* SrPd4Pt in Cmmm: r²SCAN unit cell volume 222.6 Å³, number of formula units Z 2
* 1T-SnSSe: PBE+D3(BJ) unit cell volume 72.12 Å³, number of formula units Z 1